Computed values

Within r2SCAN+U, monoclinic Bi5Fe2O12 [C2/m] is found to have a net moment per magnetic atom with spins free to turn of 4.50 μB.